Simulation summary

r2SCAN+rVV10 run on molybdenum diselenide (MoSe2) (C2/m, No. 12), at 2 GPa finished: distance from Se to its farthest first-shell neighbor = 2.627 angstrom, ΔV/V = -4.953 %
DFT-HSE06 run on Cd4SSe2Te (Amm2, No. 38) finished: distance from Se to its farthest first-shell neighbor = 2.709 angstrom